Compound; Space group; Case; Functional; Median speed (heat carriers along the best direction) [km/s]; Median lifetime (heat carriers along the best direction) [ps]
MgMn3O7; R-3; at 300 K; r²SCAN+U; 4.1; 27